DFT results

Q: What does r²SCAN give for In₄Si [R3̄m]?
A: The magnetic moment is 0.00 μB/formula unit.

Q: What does r²SCAN give for K₃Ac₂CdO₆ [C2/m]?
A: The magnetic moment is 1.00 μB/formula unit.

Task: estimate the r²SCAN result for Sr2GaOsO6 [P4/mmm].
Answer: magnetic moment 2.6 μB/formula unit

Task: estimate the GGA-PBEsol result for LaCoAgSi₂ [F222] (remark: another spin order may be lower).
Answer: magnetic moment 1.13 μB/formula unit

Task: estimate the r²SCAN result for Gd₃Cu₅ [Cmcm] (remark: the magnetic order is undecided).
Answer: magnetic moment 0.00 μB/formula unit

Task: estimate the r2SCAN+rVV10 result for GaTeCl [P3m1].
Answer: magnetic moment 0.00 μB/formula unit

Task: estimate the GGA-PBEsol result for NdNi3C [Pm-3m] (remark: another spin order may be lower).
Answer: magnetic moment 2.40 μB/formula unit

Task: estimate the r²SCAN result for MgRhP [Pnma].
Answer: magnetic moment 0.00 μB/formula unit

Task: estimate the r2SCAN+rVV10 result for TlCu₃In₆SiTe₁₃ [P1].
Answer: magnetic moment 0.00 μB/formula unit

Q: What does r²SCAN give for Co₅GaB₂ [Immm]?
A: The magnetic moment is 6.03 μB/formula unit.

Task: estimate the r²SCAN result for Ba₃Mo₂O₇ [I4/mmm].
Answer: magnetic moment 0.00 μB/formula unit

Task: estimate the r²SCAN result for TaMoS [P4/nmm].
Answer: magnetic moment 0.00 μB/formula unit

Q: What does r²SCAN give for Nb₅Ge₂B [I4/mcm]?
A: The magnetic moment is 0.00 μB/formula unit.

Task: estimate the r2SCAN+rVV10 result for NiSi2Sb [P3m1].
Answer: magnetic moment 0.00 μB/formula unit

Q: What does r²SCAN give for MnCo₂C [Cmcm]?
A: The magnetic moment is 0.00 μB/formula unit.

Q: What does r²SCAN give for K₅BiMoO₄ [P2₁]?
A: The magnetic moment is 0.00 μB/formula unit.

Q: What does r²SCAN give for V2AlB6 [P6/mmm]?
A: The magnetic moment is 0.00 μB/formula unit.

Task: estimate the SCAN+rVV10 result for perovskite SrFeO₃.
Answer: magnetic moment 3.85 μB/formula unit

Task: estimate the LDA result for L12 Mn₃Pt [Pm3̄m].
Answer: magnetic moment 10.37 μB/formula unit

Task: estimate the r2SCAN+rVV10 result for Na4Zn4BiP3 [Amm2].
Answer: magnetic moment 0.00 μB/formula unit

Task: estimate the r²SCAN result for BeAl₂SiP₄ [I4̄].
Answer: magnetic moment 0.00 μB/formula unit

Task: estimate the r2SCAN+rVV10 result for Ti2VSiP5 [P4/nmm].
Answer: magnetic moment 0.00 μB/formula unit

Q: What does r2SCAN+rVV10 give for AgCuHgSnSe₄ [I4̄]?
A: The magnetic moment is 0.00 μB/formula unit.

Q: What does r2SCAN+rVV10 give for Bi₄TeSe₄S [R3̄m]?
A: The magnetic moment is 0.00 μB/formula unit.